Formula; Space group; Theory; Permittivity at 633 nm (ε1); Permittivity at 633 nm (ε2)
La3YRu2; C2/m; DFT-r2SCAN; 8.4; 18
monoclinic intermetallic Ba3Pd4Zn2; C2/m; DFT-r2SCAN; -1.5; 9.9
tetragonal intermetallic La2CuAu4Al3; P-4m2; DFT-r2SCAN; -5.1; 15
orthorhombic intermetallic NbRh5; Cmmm; DFT-r2SCAN; -13; 39
monoclinic Ba6 Cl3 P1 Se2; C2/m; r²SCAN+rVV10; 2.2; 0.31
monoclinic Sb1 Se3 Tl2; C2/m; r²SCAN+rVV10; 22; 18
tetragonal calcium palladium zinc antimonide (Ca2Pd4ZnSb3); P-4m2; DFT-r2SCAN; -6.6; 9.8
tetragonal intermetallic SrPt2Zn2; P4/nmm; DFT-r2SCAN; -8.0; 19